r2SCAN+U run on Ho5V2O12 (P-1, no. 2) finished: first-neighbor distance r(V–O) = 1.80 Å, first-neighbor distance r(Ho–O) = 2.25 Å